Simulation summary

r²SCAN shifted to the HSE06 gap gives RbLiZn3O4 (space group Cm) a refractive index at 589 nm (at 19° from c) of 1.88, a refractive index at 589 nm (along b) of 1.90 and a refractive index at 589 nm (at 63° from a) of 1.92.
r²SCAN with independent particles and HSE06's gap, where absorption reaches 1 per μm gives AgPS (space group Pnma) (remark: by direct transitions alone, 0.29 eV above the indirect gap) a photon energy at which absorption reaches 1 per μm of 1.15 eV.
HSE06 hybrid DFT predicts that Ba2LaAs2Cl (space group Pmmn) has a net magnetic moment of 0.00 μB/atom.
MACE-MPA-0 (machine-learned potential) gives LaYGaAl (space group Amm2) a shear modulus (Hill average) of 23.13 GPa, a Young's modulus (Hill average) of 58.57 GPa, a Poisson's ratio (Hill average) of 0.266, a longitudinal speed of sound in a polycrystal of 3.801 km/s, a transverse speed of sound in a polycrystal of 2.146 km/s and an elastic Debye temperature of 237.4 K.
r²SCAN with HSE06 band edges gives the WSi2/Si (001) interface, with Bi segregation (remark: this method failed its lab check) an electron barrier of 0.44 eV and a hole barrier of 0.68 eV.
r²SCAN+rVV10, from the Fermi surface gives NbS2 (space group C2/m) a mean plasma frequency of 2.88 eV.
HISS gives Yb5Si3 (space group P63/mcm) a computed band gap of 0.00 eV.
HSE06 hybrid DFT gives RbKMg2H6 (space group P4/mmm) a computed band gap of 3.39 eV.
evGW@r²SCAN predicts that ordered GaSe0.5S0.5 (space group Cm) (-3% [100] uniaxial strain, lateral dimensions fixed) (remark: doubtful: the step to a band edge, which was taken from another method's bands, may not hold here) has a computed band gap of 2.34 eV.
r²SCAN+U predicts that LiTiV2O6 (space group P1) has a formation energy of -2.72 eV/atom.
r2SCAN meta-GGA predicts that K3(CO3)2 (space group Pnnm) has a log moment slope with log volume of 0.05 and a hydrostatic bulk modulus of 26.4 GPa.
DFT (PBEsol) gives Cr3Mo3Si2 (space group R-3) (ε_[1-100] = -1%, uniaxial) a density of states within about 0.4 eV of the Fermi level of 0.614 states/eV per atom, an energy relative to the unstrained cell of 1.429 meV/atom and a uniaxial stress, positive in tension of -3.549 GPa.
r2SCAN meta-GGA gives the 99Ru Mössbauer spectrum of La6Ru2IrAu (space group R3) a mean isomer shift against Ru metal of 0.21 mm/s.
DFT (PBEsol) gives ZnAl6SnN8 (space group P-42m) (remark: without LO-TO splitting) a highest zone-center phonon frequency of 771 cm-1.
r2SCAN meta-GGA predicts that RhZn4 (space group I4/m) has an interband ε2 (0.5 eV) of 32, an interband ε2 (0.75 eV) of 39, an interband ε2 (1 eV) of 22, an interband ε2 (1.25 eV) of 22, an interband ε2 (1.5 eV) of 24 and an interband ε2 (2 eV) of 20.
DFT (PBEsol) predicts that WRuAl2 (space group Ama2) has a lowest optical phonon at the zone centre (negative if imaginary) of 77.26 cm⁻¹, an electron-phonon coupling constant λ of 0.656 and an electrons' mean free path at 300 K of 1.961 nm.
PET-MAD-S 1.6 (machine-learned potential) gives In4GaAlSb6 (space group Cm) a bulk modulus of 45 GPa.
r2SCAN meta-GGA predicts that NaLi2YBi2 (space group P-3m1) has a mean Bader charge (Na) of 0.79 e, a mean Bader charge (Li) of 0.86 e, a mean Bader charge (Y) of 1.72 e and a mean Bader charge (Bi) of -2.11 e.
r²SCAN+rVV10 gives PbFCl-type LaSF (001) with a face-centered cubic Au (100) overlayer (remark: this method failed a lab check: work of separation) a work of separation of 1.02 J/m².
r2SCAN meta-GGA predicts that BaCr2P2 (space group I4/mmm) has a plasma frequency of 3.12 eV, a rms Fermi velocity of 3.86 ×10⁵ m/s, a resistivity times mean free path of 19.9 ×10⁻¹⁶ Ω m², a lowest plasma frequency of 1.71 eV, a highest plasma frequency of 3.63 eV and a resistivity times mean free path along best axis of 14.5 ×10⁻¹⁶ Ω m².
HSE06 with spin–orbit coupling predicts that Ag2GeTe3 (space group Cmc21) has a undoped Seebeck coefficient with scattering by density of states (300 K) of -741 μV/K, a undoped Seebeck coefficient with scattering by density of states (600 K) of -377 μV/K and a undoped Seebeck coefficient with scattering by density of states (900 K) of -241 μV/K.
MS-PBEl gives NbSe (space group P-6m2) a volume of 17.6 Å³/atom.
r2SCAN meta-GGA gives InBiO4 (space group Cmmm) a computed band gap of 0.00 eV.
r2SCAN meta-GGA gives the Ti2V2Ru(101) surface (space group I4/mmm) (half a plane of Ru termination above V) an outer atoms move out from slab middle (Ru) of -0.29 Å.
r2SCAN meta-GGA gives GdYAg2O4 (space group P-3m1) a field gradient Vzz (Y) of 12.3 ×10²¹ V/m² and a field gradient's asymmetry (Y) of 0.00.
r2SCAN meta-GGA gives V6Mo5Rh (space group Immm) a colour CIELAB (L*) of 82, a colour CIELAB (a*) of 2, a colour CIELAB (b*) of 3 and a colour CIELAB (C*) of 3.
r2SCAN meta-GGA gives the PtSbS(100) surface (space group P213) (SbS termination above Pt) a work function of 4.97 eV.
r²SCAN+rVV10 gives cubic ZnGa2O4 (110) with an orthorhombic CrSBr (001) overlayer a work of separation of 0.280 J/m², a shortest distance across of 3.05 Å and an interface dipole of -0.358 eV.
r2SCAN meta-GGA gives BaZnGa (space group P63/mmc) a lowest optical phonon at the zone centre (negative if imaginary) of 54.12 cm⁻¹.
r²SCAN+rVV10 gives monoclinic EuI2 (absolute temperature 300 K) a cubic forces at classical thermal displacements percent of harmonic of 24, a four phonon percent of heat carrying phonons scattering of 9 and a tunnelling percent of conductivity of 19.
r²SCAN+rVV10 gives Y2FeS4 (space group P-1) a volume of 21.4 Å³/atom.
r2SCAN meta-GGA predicts that Ba3ZrF10 (space group Cmcm) has an elastic constant (C11) of 99.2 GPa, an elastic constant (C12) of 48.2 GPa, an elastic constant (C13) of 51.6 GPa, an elastic constant (C22) of 96.4 GPa, an elastic constant (C23) of 44.0 GPa and an elastic constant (C33) of 99.9 GPa.